MS-B86bl gives TiCrP [P-62m] (+2.4% biaxial strain in the (0001) plane, other dimensions held) a mean density of states in a window of roughly ±0.2 eV centred on EF of 0.533 states/eV per atom, an E(ε) − E(0) of 21.62 meV atom⁻¹ and a mean in-plane normal stress in the tension-positive convention of 10.99 GPa.
HSE03+SOC gives eta-AuSn4 [#68] (under biaxial strain of +1.6% in the (001) plane, other dimensions fixed) a mean density of states in a window of roughly ±0.2 eV centred on EF of 0.426 states/eV per atom, an E(ε) − E(0) of 5.401 meV atom⁻¹ and a mean in-plane normal stress in the tension-positive convention of 1.967 GPa.
vdW-DF-cx predicts that full-Heusler TiCo2Ge ((110) plane strained biaxially by +1%) has a mean density of states in a window of roughly ±0.2 eV centred on EF of 0.674 states/eV per atom, a mean Fermi speed of 1.986 10⁵ m/s, a spin polarisation near the Fermi level of -10.64 % and a max. atomic spin moment ms of 0.866 μB.
HSE gives SrAg5 [P6/mmm] (-1.5% biaxial strain in the (11-20) plane) a mean density of states in a window of roughly ±0.2 eV centred on EF of 0.329 states/eV per atom, an E(ε) − E(0) of 3.558 meV atom⁻¹ and a mean in-plane normal stress in the tension-positive convention of -1.537 GPa.
DFT-LDA predicts that orthorhombic Nb-V compound Nb3V [#63] (under uniaxial strain of -3% in the [001] direction) has a mean density of states in a window of roughly ±0.2 eV centred on EF of 1.533 states/eV per atom.
r²SCAN predicts that tetragonal Hf-Ga-Al compound HfGaAl [#129] has a mean density of states in a window of roughly ±0.2 eV centred on EF of 0.364 states/eV per atom, an orientationally averaged unscreened plasma frequency of 3.986 eV, a bare c-axis plasma frequency ωp,c of 4.356 eV, a directionally averaged resistivity–mean free path product of 17.26 10⁻¹⁶ Ω m², a bulk resistivity × MFP, basal plane of 18.89 10⁻¹⁶ Ω m² and a ρ0λ along c of 14.73 10⁻¹⁶ Ω m².
r²SCAN predicts that tetragonal Ba-In-Sn compound Ba2In7Sn [#115] (under uniaxial strain of -1.5% in the [110] direction, other dimensions fixed) (remark: doubtful) has a mean density of states in a window of roughly ±0.2 eV centred on EF of 0.252 states/eV per atom.
GGA-PBEsol gives rhombohedral Ti5Al2CN2 [#166] a mean density of states in a window of roughly ±0.2 eV centred on EF of 0.422 states/eV per atom.
optB86b-vdW gives IrPt2Al3 [Cmmm] (on the lattice of IrCu2Al3) a mean density of states in a window of roughly ±0.2 eV centred on EF of 0.455 states/eV per atom.
GGA-PBEsol gives cubic Ir-Ru-Zn-Ga compound IrRuZnGa [#216] ((110) plane strained biaxially by +2%) a mean density of states in a window of roughly ±0.2 eV centred on EF of 0.959 states/eV per atom, a mean Fermi speed of 4.241 10⁵ m/s, an E(ε) − E(0) of 12.33 meV atom⁻¹ and a mean in-plane normal stress in the tension-positive convention of 7.234 GPa.
r2SCAN+SOC predicts that Ga4NAs3 [Amm2] has a mean density of states in a window of roughly ±0.2 eV centred on EF of 0.090 states/eV per atom.
GGA-PBEsol predicts that a (11-20)-oriented surface of hexagonal Ba-Zn-Ga compound BaZnGa [#194] (6.5-Å-thick slab) (remark: doubtful) has a mean density of states in a window of roughly ±0.2 eV centred on EF of 0.741 states/eV per atom.
DFT-LDA predicts that orthorhombic titanium molybdenum germanide TiMoGe [#59] has a mean density of states in a window of roughly ±0.2 eV centred on EF of 0.635 states/eV per atom.
LDA (VWN) gives orthorhombic zirconium titanium nitride ZrTi3N4 [#47] a mean density of states in a window of roughly ±0.2 eV centred on EF of 0.398 states/eV per atom.
HSE gives the (100) surface of Ti2RuB2 [P4/mbm] (8.7 Å film) a mean density of states in a window of roughly ±0.2 eV centred on EF of 0.477 states/eV per atom.
GGA-PBEsol gives CoSn2 [I4/mcm] (+2% uniaxial strain along [100]) a mean density of states in a window of roughly ±0.2 eV centred on EF of 0.492 states/eV per atom, an E(ε) − E(0) of 4.197 meV atom⁻¹ and a uniaxial stress σ (positive in tension) of 3.879 GPa.